Calculated properties

r2SCAN+rVV10 run on hexagonal LiBa2BiTe(11-20) slab (P63/mmc) finished: E_surf = 0.6 J/m²
HSE06 hybrid DFT run on Pb2SSe (Fmmm), (100) surface, 10.6 Å film (remark: doubtful: it includes the strain energy of another functional's geometry) finished: E_surf = 0.5 J/m²